Calculated properties

calcite-type GaBO3 [R-3c] was studied in the Bethe-Salpeter equation for an X-ray absorption spectrum (on r²SCAN's bands), where its X-ray absorption cross section at the first maximum of the oxygen K edge from the Bethe–Salpeter equation equals 2.20 Mb.